DFT results

When Sc2Ge2O7 [P21/c] is calculated with r2SCAN with the gap of HSE06, with independent particles, the film k at 365 nm is 0.00 and the refractive index n of the film at 365 nm is 1.92.
When Ge3Se2S [P-3m1] is calculated with r2SCAN+rVV10, with independent particles, the film k at 365 nm is 2.28 and the refractive index n of the film at 365 nm is 3.70.